First-principles data

At the r²SCAN+rVV10 level, CrSn₃P₄ (chromium tin phosphide) (space group P2/c, no. 13) shows a maximum on-site magnetic moment of 2.81 μB, a net magnetization of 0.00 T, an abs((N_↑ − N_↓)/(N_↑ + N_↓)) at E_F of 0.00 % and an energy change from FM to the most stable non-FM ordering of -39.1 meV per magnetic atom. At the DFT (r2SCAN) level, Al₄NP₂As (space group P-4m2, no. 115) shows an enthalpy of formation of -0.7 eV/atom. According to PET-MAD-S 1.6 (machine-learned potential), AgAlS₂ (silver aluminum sulfide) (space group P3m1, no. 156) has an E − E(R-3m) of 12.55 meV per atom. At the r²SCAN+rVV10 level, a KGa₃(112)/tetragonal BaTiO₃(100) junction shows a work of separation of 0.90 J/m², a shortest interatomic distance across the interface of 1.93 Å and an interface dipole of -0.56 eV.